Calculated properties

formula & space group & method & RMS Fermi velocity vF,rms [10⁵ m/s] & a-axis plasma energy ħω_p [eV] & ħω_p,b [eV] & unscreened plasma frequency along c [eV] \\
\hline
rhombohedral In3Te4 & R-3m, rhombohedral & r2SCAN meta-GGA & 7.99 & 3.69 & 3.69 & 1.94 \\
L12 scandium trialuminide & - & r2SCAN meta-GGA & 8.86 & 5.94 & 5.94 & 5.94 \\
TiTa3C4 & Pm-3m & r2SCAN meta-GGA & 8.68 & 7.21 & 7.21 & 7.21 \\
tetragonal ScHfCu & I4mm, tetragonal & r2SCAN meta-GGA & 3.04 & 3.81 & 3.81 & 2.63 \\
NiP & P63/mmc & r2SCAN meta-GGA & 7.79 & 6.32 & 6.32 & 7.18 \\